Calculations on Ta₃Nb₃Rh₂ (Pmm2) with r²SCAN yield a mean interband ε″ (800–2500 nm) of 62.
Calculations on ZrNb₂P (Cmcm) with r²SCAN yield a mean interband ε″ (800–2500 nm) of 33.
Calculations on Ta₄Mn₅Al (P4/mmm) with r²SCAN yield a mean interband ε″ (800–2500 nm) of 33.
Calculations on Ta₆FeGa₂ (P-62m) with r²SCAN yield a mean interband ε″ (800–2500 nm) of 38.
With r²SCAN, we obtain for Sc₂CoAl₄Ge₂ (I4/mmm) a mean interband ε″ (800–2500 nm) of 22.
Calculations on Sr₂Au₂Sn₃ (Cmcm) with r²SCAN yield a mean interband ε″ (800–2500 nm) of 20.
With r²SCAN, we obtain for Ca₂Pt₃Cu (P6₃/mmc) a mean interband ε″ (800–2500 nm) of 31.
With r²SCAN, we obtain for HfAgAu (I4mm) a mean interband ε″ (800–2500 nm) of 23.
Calculations on Pd₆GaTe (P4/mmm) with r²SCAN yield a mean interband ε″ (800–2500 nm) of 40.
Calculations on Re6CoPd (P-6m2) with r²SCAN yield a mean interband ε″ (800–2500 nm) of 51.
Calculations on Ir₂ZnB₂ (I4/mmm) with r²SCAN yield a mean interband ε″ (800–2500 nm) of 19.
Calculations on BaCuBi₂ (P4/nmm) with r²SCAN+rVV10 yield a mean interband ε″ (800–2500 nm) of 10.
Calculations on rock-salt LuTe with r²SCAN+rVV10 yield a mean interband ε″ (800–2500 nm) of 3.8.
With r²SCAN, we obtain for La2PtSi (P21/m) a mean interband ε″ (800–2500 nm) of 30.
With r²SCAN, we obtain for Y₂Si (P-62m) a mean interband ε″ (800–2500 nm) of 12.
With r²SCAN, we obtain for MgTiRhIn (P4mm) a mean interband ε″ (800–2500 nm) of 44.